Ir6CrTi (P4/mmm) was studied in HSE06 hybrid DFT (remark: another spin order may be lower), where its magnetic moment per formula unit equals 1.48 μB. Rb2UO4 (rubidium uranate) (I4/mmm) was studied in r2SCAN+U, where its magnetic moment per formula unit equals 0.00 μB.